{"compound": "LuFe2Si2", "space_group": "I4/mmm", "method": "r2SCAN", "incompressibility [GPa]": 133}
{"compound": "Au4Sr3", "space_group": "#148", "method": "r2SCAN", "imaginary part of the interband dielectric function at 0.5 eV": 49, "imaginary part of the interband dielectric function at 0.75 eV": 32, "imaginary part of the interband dielectric function at 1 eV": 20, "imaginary part of the interband dielectric function at 1.25 eV": 17, "imaginary part of the interband dielectric function at 1.5 eV": 13, "imaginary part of the interband dielectric function at 2 eV": 12}